TiZrVC$_{2}$ [R3m], cell parameters taken from TiTaVC$_{2}$; GGA-PBEsol; density of states N(E) averaged over approximately E$_{F}$ ± 0.2 eV: 0.581 states/eV per atom; polarization-averaged intraband plasma energy: 3.769 eV; free-carrier plasma energy in the ab plane: 4.053 eV; Drude plasma frequency for light polarized along c: 3.125 eV; product of resistivity and electron mean free path, averaged over directions: 11.62 10⁻¹⁶ Ω m²; in-plane ρ$_{0}$ × λ (⊥ c): 9.989 10⁻¹⁶ Ω m²
A15 Ta$_{3}$Si [Pm-3n]; GGA-PBE; density of states N(E) averaged over approximately E$_{F}$ ± 0.2 eV: 1.074 states/eV per atom
NbMoCSi [P3m1]; r2SCAN meta-GGA; density of states N(E) averaged over approximately E$_{F}$ ± 0.2 eV: 0.671 states/eV per atom; average v$_{F}$: 2.742 10⁵ m/s; polarization-averaged intraband plasma energy: 3.502 eV; free-carrier plasma energy in the ab plane: 3.444 eV; Drude plasma frequency for light polarized along c: 3.614 eV; product of resistivity and electron mean free path, averaged over directions: 12.40 10⁻¹⁶ Ω m²
HfNbC$_{2}$ (11-20) surface [R-3m], t$_{film}$ = 9.7 Å; GGA-PBE; density of states N(E) averaged over approximately E$_{F}$ ± 0.2 eV: 0.377 states/eV per atom
TiNbC$_{2}$ [I4$_{1}$/amd]; GGA-PBEsol; density of states N(E) averaged over approximately E$_{F}$ ± 0.2 eV: 0.286 states/eV per atom; G$_{H}$: 220.8 GPa; Young's modulus (Voigt–Reuss–Hill average): 530.8 GPa; c$_{11}$: 667.4 GPa; c$_{12}$: 111.4 GPa; c$_{13}$: 116.1 GPa
Na$_{2}$Zn [I4/mcm]; GGA-PBE; density of states N(E) averaged over approximately E$_{F}$ ± 0.2 eV: 0.382 states/eV per atom
HfMo$_{3}$N$_{4}$ [P-6m2]; r2SCAN meta-GGA; density of states N(E) averaged over approximately E$_{F}$ ± 0.2 eV: 0.482 states/eV per atom; G$_{H}$: 145.6 GPa; Young's modulus (Voigt–Reuss–Hill average): 380.7 GPa; c$_{11}$: 567.7 GPa; c$_{12}$: 215.8 GPa; c$_{13}$: 212.4 GPa
IrCuIn$_{2}$ [P4/mmm]; optB88-vdW; density of states N(E) averaged over approximately E$_{F}$ ± 0.2 eV: 0.533 states/eV per atom; average v$_{F}$: 4.432 10⁵ m/s
ditantalum silicide [I4/mcm], under 8 GPa pressure; r2SCAN meta-GGA; density of states N(E) averaged over approximately E$_{F}$ ± 0.2 eV: 0.489 states/eV per atom; polarization-averaged intraband plasma energy: 3.584 eV; free-carrier plasma energy in the ab plane: 3.264 eV; Drude plasma frequency for light polarized along c: 4.151 eV; product of resistivity and electron mean free path, averaged over directions: 17.56 10⁻¹⁶ Ω m²; in-plane ρ$_{0}$ × λ (⊥ c): 19.18 10⁻¹⁶ Ω m²
TaC$_{2}$ [P6/mmm], cell parameters taken from TaB$_{2}$; SCAN; density of states N(E) averaged over approximately E$_{F}$ ± 0.2 eV: 0.451 states/eV per atom; average v$_{F}$: 8.351 10⁵ m/s
RuWO$_{5}$ (010) surface [Amm2], t$_{film}$ = 5.9 Å; GGA-PBEsol; density of states N(E) averaged over approximately E$_{F}$ ± 0.2 eV: 0.472 states/eV per atom
TiAgNiAl [P4mm]; WC; density of states N(E) averaged over approximately E$_{F}$ ± 0.2 eV: 0.853 states/eV per atom; average v$_{F}$: 3.658 10⁵ m/s; near-E$_{F}$ spin polarization: 5.77 %; highest spin moment of any atom: 0.349 μ_B
CsCl-type MgSc; DFT-LDA; density of states N(E) averaged over approximately E$_{F}$ ± 0.2 eV: 1.271 states/eV per atom; average v$_{F}$: 3.001 10⁵ m/s; polarization-averaged intraband plasma energy: 4.238 eV; product of resistivity and electron mean free path, averaged over directions: 9.750 10⁻¹⁶ Ω m²
CuAl2-type AgIn$_{2}$, under 1 GPa pressure; GGA-PBE; density of states N(E) averaged over approximately E$_{F}$ ± 0.2 eV: 0.409 states/eV per atom
Pt$_{2}$GeSi [P4mm]; r2SCAN meta-GGA; density of states N(E) averaged over approximately E$_{F}$ ± 0.2 eV: 0.144 states/eV per atom; polarization-averaged intraband plasma energy: 4.703 eV; free-carrier plasma energy in the ab plane: 4.705 eV; Drude plasma frequency for light polarized along c: 4.699 eV; product of resistivity and electron mean free path, averaged over directions: 22.47 10⁻¹⁶ Ω m²; in-plane ρ$_{0}$ × λ (⊥ c): 22.92 10⁻¹⁶ Ω m²
hexagonal close-packed zinc metal; GGA-PBEsol; density of states N(E) averaged over approximately E$_{F}$ ± 0.2 eV: 0.187 states/eV per atom; average v$_{F}$: 14.90 10⁵ m/s
RuIrCuAg [P4mm]; r2SCAN meta-GGA; density of states N(E) averaged over approximately E$_{F}$ ± 0.2 eV: 0.580 states/eV per atom; G$_{H}$: 98.18 GPa; Young's modulus (Voigt–Reuss–Hill average): 253.1 GPa; c$_{11}$: 390.4 GPa; c$_{12}$: 103.3 GPa; c$_{13}$: 151.2 GPa
cubic Laves phase Pt$_{2}$La; GGA-PBEsol; density of states N(E) averaged over approximately E$_{F}$ ± 0.2 eV: 0.361 states/eV per atom
rock-salt scandium monosulphide [Fm-3m], under 2.5 GPa pressure; GGA-PBE; density of states N(E) averaged over approximately E$_{F}$ ± 0.2 eV: 0.494 states/eV per atom; average v$_{F}$: 7.627 10⁵ m/s
HfSTe, sheet, two layers, turned 180°, Te over Te; MS2; density of states N(E) averaged over approximately E$_{F}$ ± 0.2 eV: 0.206 states/eV per atom
yttrium hexaboride [Pm-3m], under 2.5 GPa pressure; DFT-LDA; density of states N(E) averaged over approximately E$_{F}$ ± 0.2 eV: 0.120 states/eV per atom
PdRu$_{3}$ (111) surface [Pm-3m], t$_{film}$ = 8.7 Å; GGA-PBEsol; density of states N(E) averaged over approximately E$_{F}$ ± 0.2 eV: 1.523 states/eV per atom
NiCu$_{2}$Al [F-43m]; GGA-PBEsol; density of states N(E) averaged over approximately E$_{F}$ ± 0.2 eV: 0.395 states/eV per atom; average v$_{F}$: 8.196 10⁵ m/s; G$_{H}$: 41.18 GPa; Young's modulus (Voigt–Reuss–Hill average): 114.3 GPa; c$_{11}$: 172.6 GPa; c$_{12}$: 167.6 GPa
L10 PtZn [P4/mmm], under 5 GPa pressure; DFT-LDA; density of states N(E) averaged over approximately E$_{F}$ ± 0.2 eV: 0.203 states/eV per atom; average v$_{F}$: 11.71 10⁵ m/s